PBE run on chalcopyrite CdSiAs2 in I-42d finished: total spin moment per formula unit = 0.00 μB
PBEsol run on monoclinic MnFe₂Ni₃ in P2/m (remark: another spin order may be lower) finished: magnetic moment = 10.53 μB per formula unit
r2SCAN run on CoNiGe2 in Pmn21 (remark: the magnetic order is undecided) finished: magnetic moment = 0.00 μB per formula unit
PBEsol run on tetragonal Ti₂Au in I4/mmm finished: total spin moment = 0.00 μB per formula unit
r2SCAN run on trigonal Co₄CuC₄ in P3̄m1 (remark: the magnetic order is undecided) finished: total spin moment per formula unit = 7.28 μB
r²SCAN+rVV10 run on tetragonal Pt₂CuAl in I4/mmm finished: total magnetic moment = 0.00 μB/formula unit
HSE06 run on monoclinic Ba₂P₇Cl in P2₁/m finished: magnetic moment = 0.00 μB per formula unit
r²SCAN+U+rVV10 run on monoclinic (H₃O)Fe₂O(AsF₅)(AsF₆)₃F₂ in C2/m finished: magnetic moment = 0.00 μB/formula unit